ScZr2Ti3N6 [C2/m]
functional: r²SCAN
unit cell volume: 255.1 Å³
number of formula units Z: 2

CuPdSnS4 [Imma]
functional: r²SCAN
cell volume V (Z = 4): 535.4 Å³

NaLi2Tl3Cu2In2S10 [C2]
functional: r²SCAN
volume of the conventional unit cell: 936.0 Å³
number of formula units Z: 2

Mn7GeN2 [Fm-3m]
functional: r2SCAN+rVV10
unit cell volume: 498.0 Å³
number of atoms in the cell: 40

germanium carbide [P3m1]
functional: GFN1-xTB (tight binding)
unit cell volume: 347.8 Å³
number of atoms in the cell: 28
volume per atom: 12.42 Å³

SrAgCuSi2 [F222]
functional: HSE12s
unit cell volume (Z = 4): 382.0 Å³
volume per atom: 19.10 Å³

V5Mo [C2/m]
functional: WC
cell volume (Z = 2): 162.0 Å³

Th3SnSe7 [Pm]
functional: r2SCAN+rVV10
cell volume V: 311.1 Å³
number of atoms in the cell: 11

LiCaPt2Si2 [P-3m1]
functional: r²SCAN
unit-cell volume (Z = 1): 103.5 Å³
volume per atom: 17.25 Å³

γ-manganese selenide
functional: RPBE
remark: not the ground state
unit-cell volume (Z = 2): 108.7 Å³
volume per atom: 27.18 Å³

ilmenite-type ZnSiO3 [R-3]
functional: HSE
unit-cell volume (hexagonal axes): 269.1 Å³
number of atoms in the cell: 30
volume per atom: 8.970 Å³

Sr2CaPdAl3Ge2 [Amm2]
functional: MACE-MPA-0 (machine-learned potential)
volume of the conventional unit cell: 408.9 Å³
number of formula units Z: 2

LaFe3O6 [Iba2]
functional: r²SCAN
volume of the unit cell: 968.0 Å³
number of atoms in the cell: 80
volume per atom: 12.10 Å³

Ba3Y2UO9 [P6_3/mmc]
functional: r²SCAN
unit cell volume (Z = 2): 512.7 Å³

A15 Cr3Os
functional: MACE-MPA-0 (machine-learned potential)
unit cell volume: 98.69 Å³
number of formula units Z: 2

α′-Ag3In
functional: PET-OMAD-S (machine-learned potential)
unit cell volume: 71.02 Å³
number of formula units Z: 1
volume per atom: 17.76 Å³